Ta2VPt [Ama2, orthorhombic] was studied in DFT (r2SCAN), where its volume per atom equals 16.2 Å^3/atom.
Cs4Ce3PuSe8 [R-3m] was studied in r²SCAN+rVV10, where its average electron effective mass equals 21.00 mₑ.
Nb6Sn5 [Immm, orthorhombic] was studied in DFT (r2SCAN), where its partial DOS of Nb 4d states at EF per eV and Nb atom equals 0.76, its partial DOS of Sn 5s states at EF per eV and Sn atom equals 0.017 and its partial DOS of Sn 5p states at EF per eV and Sn atom equals 0.13.
Co2Si [Pnma, orthorhombic] (300 K) was studied in DFT (r2SCAN) (remark: metallic, and in good metals electrons carry most of the heat; the lattice part leaves out scattering by electrons, so may be too high), where its lattice thermal conductivity (kL) equals 9.0 W m-1 K-1, its isotope-pure lattice thermal conductivity (LTC) equals 9.0 W m-1 K-1, its lattice thermal conductivity at a grain size of 100 nm equals 6.5 W m-1 K-1, its lattice contribution to the thermal diffusivity equals 2.6 mm²/s, its isochoric heat capacity Cv equals 3.46 MJ/(m³ K) and its heat-capacity-weighted anharmonic linewidth (% of frequency) equals 1.3.
SrCu4Ag [F-43m, cubic] was studied in DFT (r2SCAN), where its ρ(300 K) equals 22.2 μΩ cm.
Within r²SCAN+U+rVV10, Co(OH)F [R3m, rhombohedral] is found to have an average Bader charge of Co of 1.47 e, an average Bader charge of O of -1.30 e, an average Bader charge of H of 0.64 e and an average Bader charge of F of -0.80 e.
Within DFT (r2SCAN), Ti6NiP2 [P-62m] is found to have a shear modulus of 92.5 GPa, a modulus of elasticity of 233 GPa, a Poisson ratio (ν) of 0.26, a calculated density of 5.11 g cm⁻³, a bulk modulus of elasticity of 159 GPa and a universal anisotropic index of 0.18.
Al0.5Sr0.5O0.76N0.33/GaN was studied in r²SCAN with hybrid band edges (remark: a learned potential made the glass; this method failed a lab check: barrier for electrons), where its CBO (Al0.5Sr0.5O0.76N0.33 relative to GaN) equals 1.32 eV.
LiO [P-62m] (at 6 GPa) was studied in DFT-PBEsol, where its lowest zone-center optical phonon frequency (negative if imaginary) equals 139.5 1/cm, its mean κ_lat (T = 300 K) equals 11.31 W m-1 K-1, its κL perpendicular to c at 300 K equals 10.65 W m-1 K-1, its c-axis lattice thermal conductivity at 300 K equals 12.64 W m-1 K-1 and its mean κ_lat of the monoisotopic crystal at T = 300 K equals 11.38 W m-1 K-1.
BiCuO3 [P21/c] was studied in DFT (r2SCAN), where its volume per atom equals 13.6 Å^3/atom.
Within hybrid DFT (HSE06), Rb2Tl2SnCl6 [C2/m, monoclinic] is found to have a calculated bandgap of 3.56 eV.
ScNiZn11 [C2/m, monoclinic] was studied in DFT (r2SCAN), where its imaginary part of the dielectric constant due to interband transitions at 0.5 eV equals 106, its imaginary part of the dielectric constant due to interband transitions at 0.75 eV equals 55, its imaginary part of the dielectric constant due to interband transitions at 1 eV equals 38, its imaginary part of the dielectric constant due to interband transitions at 1.25 eV equals 29, its imaginary part of the dielectric constant due to interband transitions at 1.5 eV equals 22 and its imaginary part of the dielectric constant due to interband transitions at 2 eV equals 21.
Within r²SCAN with HSE06 band edges, S on Cl's site in Sm(SeO3)Cl [Pnma] is found to have a zero-phonon line for electron capture in charge state 0 of 3.45 eV, a Franck-Condon shift dFC for capture of an electron by a center of charge 0 of 0.89 eV, an average phonon energy ⟨ħω⟩ for electron trapping at a defect of charge 0 of 38 meV, a lower limit on the Huang–Rhys factor for electron capture by a center of charge 0 of 23.5, a classical energy barrier to non-radiative electron capture by the defect in charge state 0 of 1.84 eV and an Eem (radiative e⁻ capture, initial charge 0) of 2.56 eV.
Within r²SCAN+rVV10, ordered HgIn0.25Ga1.75O4 [R-3m, rhombohedral] is found to have a calculated bandgap of 1.03 eV.
Within WC, FeZn2 (001) [Cmcm, orthorhombic] (10.5 Å thick layer) (remark: doubtful) is found to have a spin polarisation near the Fermi level of -37.89 %.
Within DFT (r2SCAN), FeCo6Cu (100) [Fm-3m, cubic] is found to have a γ_surf of 2.38 J/m².
Within DFT (r2SCAN), Fe [P63/mmc] is found to have an absorption cross section per unit volume of a small sphere in water from 400 to 700 nm of 15 μm²/μm³ and an absorption cross section per unit volume of a small sphere in water from 700 to 1350 nm of 5.6 μm²/μm³.
Within DFT (r2SCAN), the (0001) surface of hexagonal YPdAl [P-62m] (ending in Pd2Al3 over Y3Pd) is found to have a work function Φ of 4.51 eV.
Within HSE06 + spin-orbit coupling, conduction electrons in AgSb(SO4)2 [R-3, rhombohedral] is found to have a (S²σ/τ)_max at T = 300 K of 3.2 ×10¹⁰ W/(m K² s), a (S²σ/τ)_max at T = 600 K of 7.4 ×10¹⁰ W/(m K² s) and a (S²σ/τ)_max at T = 900 K of 9.8 ×10¹⁰ W/(m K² s).
ZrNb2Ru5B2 [Cmmm, orthorhombic] was studied in DFT (r2SCAN), where its formation energy equals -0.61 eV/atom.
Within EAM (force field), Ni2Au [Fd-3m] is found to have a volume per atom of 13.0 Å^3/atom.
Cu2AsS4 [I-42m, tetragonal] was studied in DFT (r2SCAN), where its formation energy equals -0.19 eV/atom.
Within DFT (r2SCAN), GaMo4S8 [F-43m, cubic] is found to have a site-projected magnetic moment of Mo of 0.17 Bohr magnetons.
Within DFT (r2SCAN), SrMgGe [P4/nmm, tetragonal] is found to have a calculated density of 3.91 g cm⁻³, a cohesive energy of 3.10 eV/atom and a total density of states (TDOS) at EF of 0.019 per eV per atom.
HfS [I4_1md, tetragonal] (at the lattice parameters of TiS) was studied in CHGNet 0.3.0 (machine-learned potential) (remark: without LO-TO splitting), where its highest optical phonon frequency at Γ equals 425 1/cm.
Within DFT (r2SCAN), β-GaAlO3 is found to have an average linear TEC at T = 1300 K of 7.2 ×10⁻⁶ K⁻¹.
Within DFT (r2SCAN), ordered Ba1.5Sr0.5TaMoO6 [Pn-3m, cubic] is found to have a shear modulus of 98 GPa and a modulus of elasticity of 247 GPa.
Cs4TlF5 [I4, tetragonal] was studied in DFT (r2SCAN), where its volume per atom equals 26.0 Å^3/atom.
CoCrN2 [I-42d, tetragonal] was studied in r²SCAN + spin-orbit coupling, where its spin-only magnetisation equals 0.28 T.
epidote (Ca2FeAl2Si3O12(OH)) was studied in r²SCAN+U and HSE06, where its band center of the strongest IR absorption equals 929 1/cm, its infrared intensity IIR of the strongest IR-active phonon equals 1783 km/mol, its sum of IR intensities equals 17680 km/mol and its highest longitudinal-optic (LO) polar mode frequency equals 3547 1/cm.
CsKPtP2 [Cmcm, orthorhombic] was studied in DFT (r2SCAN), where its non-SOC r2SCAN band gap equals 0.87 eV.
Within r²SCAN with HSE06 band edges, B-site Si in β-SnB4O7 (4b site (0.12, 0.67, 0.45), under growth conditions most favorable to the defect) is found to have a defect formation energy of the +1 charge state for EF at the valence band edge of -0.59 eV and a defect formation energy of the -1 charge state for EF at the valence band edge of 8.33 eV.